DFT results

compound	space group	system	method	remark	result
(1 1 4)-oriented Ni12Pt3Al surface	#123	-	DFT (r2SCAN)	-	work function 4.93 eV
CoAuAl2	#123	-	DFT (r2SCAN)	-	reflectance (450 nm) 53 %; reflectance (550 nm) 50 %; reflectance (633 nm) 55 %; reflectance (650 nm) 55 %
MgSe/Al0.375In0.625P heterojunction, strained to In0.3125Ga0.6875As (110)	-	-	HSE06+SOC	this method failed a lab check: barrier for electrons	electron barrier from the first layer into the second -0.185 eV
KAsOF4	P21/c	-	DFT (r2SCAN)	-	rms displacement along one axis at 298 K (K) 0.155 Å; rms displacement along one axis at 298 K (As) 0.125 Å; rms displacement along one axis at 298 K (O) 0.142 Å; rms displacement along one axis at 298 K (F) 0.170 Å
PbMoF6	#87	-	OFR2	doubtful: it includes the strain energy of another functional's geometry	energy relative to the R-3m structure 17.05 meV/atom
CuCd2InS4	Cm	(110) surface	DFT (r2SCAN)	-	surface energy 0.46 J/m²
AgGa2Se4	I-4	-	r2SCAN+rVV10	-	site moments (Ag) 0.09 μB; site moments (Se) 0.08 μB
LaYO2(O2)	Cm	at 600 K	DFT (r2SCAN)	-	frequency below which heat is carried (50%) 73 cm-1; frequency below which heat is carried (90%) 175 cm-1
NaYSSe	R3m	-	DFT (LDA)	without LO-TO splitting	highest zone-center phonon 266 cm⁻¹
Ga6NP4As	#156	at p = 7.5 GPa	sX-LDA	-	theoretical band gap 0.00 eV
Ta2MnCo9	P4/mmm	-	DFT (r2SCAN)	-	resistivity times mean free path along worst axis 23.0 ×10⁻¹⁶ Ω m²; spin polarisation of current 1 %
Pbcn BiVO4(010) on R-3 CaSnO3(0001)	-	-	r2SCAN+rVV10	-	work of separation 0.55 J/m²; shortest distance across 2.50 Å; interface dipole 0.70 eV
yttrium disilicate	#227	uniaxially strained by +1% along [110], zero transverse strain	hybrid DFT (HSE06)	-	theoretical band gap 6.63 eV
HgPdP2O7	#15	holes	r2SCAN+SOC	The undoped crystal's own electrons and holes change the coefficient by 10 μV/K or more up to 10¹⁸ per cm³ at 900 K, and the second set's often at heavier doping and lower temperature too. Those values hang on the gap, and on giving electrons and holes the same relaxation time. r2SCAN usually makes a gap too narrow. HSE06 gives these bands a gap of 3.38 eV; The holes are so heavy that they may hop rather than move in bands, which the calculation assumes	Seebeck coefficient at 300 K (doping 1e+18 per cm³) 776 μV/K; Seebeck coefficient at 300 K (doping 1e+19 per cm³) 578 μV/K; Seebeck coefficient at 300 K (doping 1e+20 per cm³) 379 μV/K; Seebeck coefficient at 300 K (doping 1e+21 per cm³) 178 μV/K
Mg2ZnO3	Cmc21	N on O's site, site 4a at 0 0.33 0.89	r2SCAN with HSE06 band edges	-	unpaired electrons (charge +1) 2; unpaired electrons (charge 0) 1; unpaired electrons (charge -1) 0.00
SnSi5C6	Pmm2	-	HISS	without LO-TO splitting	highest zone-center phonon 944 cm⁻¹
Rb2ZrI6	Fm-3m	-	RS-DDH	-	theoretical band gap 3.31 eV
Zr2CuB2	#65	-	DFT (PBEsol)	-	longitudinal speed of sound in a polycrystal 6.548 km/s; transverse speed of sound in a polycrystal 3.706 km/s; elastic Debye temperature 523.5 K
Pt7Ag5	#25	-	DFT (r2SCAN)	-	nearest neighbours (Ag–Ag) 2.72 Å; nearest neighbours (Pt–Pt) 2.76 Å
Sc2InAlN4	Pm	-1% uniaxial strain along [010]	DFT (PBEsol)	-	lowest optical phonon at the zone centre (negative if imaginary) 111.2 cm⁻¹; mean electronic relative permittivity 6.444; long-wavelength refractive index (mean over directions) 2.538
(10-12)-oriented Zr5CuIn3 surface	#189	-	DFT (PBEsol)	-	surface energy 1.72 J/m²
Sr2YOsO6	P21/c	-	DFT (r2SCAN)	-	field gradient Vzz (Sr) -4.34 ×10²¹ V/m²; field gradient's asymmetry (Sr) 0.53; quadrupole coupling size (Sr) 32.0 MHz; highest NQR line (Sr) 5.21 MHz; field gradient Vzz (Y) 0.92 ×10²¹ V/m²; field gradient's asymmetry (Y) 0.52
BeSiAsP	#24	C atom occupying an As lattice site	hybrid DFT (HSE06)	-	transition level above valence band (0/-1) 0.07 eV; transition level below conduction band (0/-1) 1.46 eV
SrAg2GeSi	#107	-	DFT (r2SCAN)	-	nearest neighbours (Ge–Si) 2.39 Å; nearest neighbours (Ag–Si) 2.61 Å; nearest neighbours (Sr–Ge) 3.33 Å